Calculated properties

crystal; symmetry; method; remark; result
Co5Pd; #164; r2SCAN; -; "cell volume (6 atoms) 69.76 Å³; volume per atom 11.63 Å³"
SiC; Pmma; BLYP; -; "cell volume 45.06 Å³; number of atoms in the cell 4"
NiAu2Sn4; #166; r2SCAN; -; "cell volume (hexagonal axes) 461.2 Å³; number of formula units Z 3; volume per atom 21.96 Å³"
CaSn(OH)2S2; #164; r²SCAN+rVV10; -; "cell volume (8 atoms) 126.2 Å³; volume per atom 15.77 Å³"
Rb2Sn2AsBi; #156; HSE06; -; "cell volume 224.5 Å³; number of atoms in the cell 6; volume per atom 37.42 Å³"
indium monotelluride; #225; PBE; -; "cell volume 245.8 Å³; number of formula units Z 4"
ScSnSe2I; I-4m2; PET-OMAD-S (machine-learned potential); -; cell volume (10 atoms) 323.6 Å³
Ca2HfZrAs4; #10; MS-PBEl; -; "cell volume 185.9 Å³; number of formula units Z 1; volume per atom 23.23 Å³"
(NO)F·3HF; #146; r²SCAN+rVV10; -; "cell volume (hexagonal axes, Z = 3) 345.9 Å³; volume per atom 12.81 Å³"
Y3Pt12Ga; #123; r2SCAN; -; cell volume (16 atoms) 266.2 Å³
tellurium dioxide; #14; r2SCAN; -; "cell volume 612.7 Å³; number of formula units Z 12"
Ag2ScAlO4; #15; PBE; -; "cell volume 405.8 Å³; number of formula units Z 4"
NiAu2Zn3; #123; SG4; -; cell volume (Z = 1) 84.33 Å³
CdHg4S2Se3; Imm2; PBEsol; -; "cell volume 545.3 Å³; number of atoms in the cell 20; volume per atom 27.26 Å³"
Cs4BiNbBr12; #166; MACE-MPA-0 (machine-learned potential); -; "cell volume (hexagonal axes) 2255 Å³; number of formula units Z 3; volume per atom 41.75 Å³"
strontium thioaluminate; #97; rev-vdW-DF2; -; cell volume (Z = 2) 326.9 Å³
MgV2O4; #63; r2SCAN; "not the ground state; doubtful"; "cell volume (Z = 4) 267.5 Å³; volume per atom 9.554 Å³"
NiBBi; #15; r²SCAN+rVV10; -; "cell volume (144 atoms) 2307 Å³; volume per atom 16.02 Å³"
B1 cadmium(II) oxide; -; PBEsol; -; cell volume (8 atoms) 104.3 Å³
Hf2RuCu; Fm-3m; r2SCAN; -; cell volume (Z = 4) 270.2 Å³
Pb4Mg2Se5Te; P-3m1; PET-OMat-S (machine-learned potential); -; "cell volume 334.6 Å³; number of atoms in the cell 12"
GaAl2; #139; r2SCAN; -; cell volume (12 atoms) 201.5 Å³
Ir2CuPtAl4; #21; HSE06; -; "cell volume 219.4 Å³; number of formula units Z 2"
NiHfS2; #156; r2SCAN; -; "cell volume 66.88 Å³; number of formula units Z 1"
CsSc2Zr2N5; #194; r2SCAN; -; "cell volume 277.8 Å³; number of atoms in the cell 20"
elemental silver; -; LDA; -; "cell volume (4 atoms) 64.15 Å³; volume per atom 16.04 Å³"
YZrPb; #129; r2SCAN; -; "cell volume 161.4 Å³; number of formula units Z 2"
RbLi2PbSe4; #107; LDA; -; cell volume (Z = 2) 366.6 Å³
CdMg2Bi2; #164; PET-MAD-S 1.6 (machine-learned potential); -; cell volume (Z = 1) 143.1 Å³
SnGeS2; #26; rev-vdW-DF2; -; "cell volume 181.6 Å³; number of formula units Z 2"
SrMg2PtGe; #107; PBEsol; -; "cell volume 221.4 Å³; number of atoms in the cell 10"
Cd2SeTe; P4/mmm; PET-MAD-S 1.6 (machine-learned potential); -; "cell volume 102.8 Å³; number of formula units Z 1; volume per atom 25.69 Å³"